Simulation summary

At the r2SCAN+D3(BJ) level, AgZn3Cu2Y6 in I4mm, tetragonal shows a unit cell volume of 522.2 Å³ and a number of atoms in the cell of 24.